Computed values

Formula & Symmetry & Theory & Result \\
\hline
Pb4HgSe3Te2 & R3m & HSE06 & unit-cell volume (hexagonal axes) 910.2 Å³; number of atoms in the cell 30 \\
orthorhombic TiSe & Pnma & PBE & unit-cell volume (Z = 4) 140.9 Å³ \\
LuSc3Hf2C4 & C2 & PBEsol & unit-cell volume (20 atoms) 305.4 Å³ \\
Ba2LuTaO6 & Fm-3m & r2SCAN & unit-cell volume 589.5 Å³; number of atoms in the cell 40; volume per atom 14.74 Å³ \\